{"compound": "ordered GeSe0.75S0.25", "space_group": "P-1", "method": "phonons at Γ and the response to a field (r2SCAN+rVV10)", "AMSET input static dielectric constant ε0": 19.0, "effective polar-mode energy Epo [meV]": 27}
{"compound": "Nd3Fe5O12", "space_group": "Ia-3d", "method": "r2SCAN+U", "local magnetic moment on O excluding 4f moments [μB]": 0.07}
{"compound": "KLi2BO3", "space_group": "Pnma", "system": "hole carriers", "method": "r2SCAN + spin-orbit coupling", "remark": "The holes are so heavy that they may hop rather than move in bands, which the calculation assumes", "highest power factor normalised by the relaxation time at 300 K [×10¹⁰ W/(m K² s)]": 11, "highest power factor normalised by the relaxation time at 600 K [×10¹⁰ W/(m K² s)]": 10, "highest power factor normalised by the relaxation time at 900 K [×10¹⁰ W/(m K² s)]": 8.4}
{"compound": "Zr3CrAl3Ge2", "space_group": "P-62m", "method": "DFT (r2SCAN)", "electric field gradient (EFG) Vzz at zirconium nuclei [×10²¹ V/m²]": 3.93, "zirconium electric field gradient (EFG) asymmetry parameter": 0.10, "modulus of the zirconium nuclear quadrupole coupling e²Qq/h [MHz]": 16.7, "highest ν_NQR(Zr) [MHz]": 5.01, "electric field gradient (EFG) Vzz at chromium nuclei [×10²¹ V/m²]": 0.96, "chromium electric field gradient (EFG) asymmetry parameter": 0.00}
{"compound": "C12H9Cl2N3O4", "space_group": "P-1", "method": "r2SCAN+rVV10", "Bader partial charge averaged over C sites [e]": 0.54, "Bader partial charge averaged over H sites [e]": 0.32, "Bader partial charge averaged over O sites [e]": -1.25, "Bader partial charge averaged over N sites [e]": -1.32, "Bader partial charge averaged over Cl sites [e]": -0.21}
{"compound": "MnAs2O6", "space_group": "P-31m", "method": "r2SCAN+U", "ΔEf [eV per atom]": -1.64}
{"compound": "SrPt2In2", "space_group": "C2/m", "method": "BLYP", "remark": "doubtful: it includes the strain energy of another functional's geometry", "ΔEf [eV per atom]": -0.73}
{"compound": "alpha-FeP4", "space_group": "P21/c", "system": "T = 300 K", "method": "DFT (r2SCAN)", "lattice contribution to the thermal conductivity [W/mK]": 34, "lattice thermal conductivity without isotope scattering [W/mK]": 35, "lattice thermal conductivity at a grain size of 100 nm [W/mK]": 17, "lattice contribution to the thermal diffusivity [mm²/s]": 15, "constant-volume volumetric heat capacity ρc_v [MJ/(m³ K)]": 2.30, "mode-heat-capacity-weighted average anharmonic linewidth as a percentage of frequency": 0.20}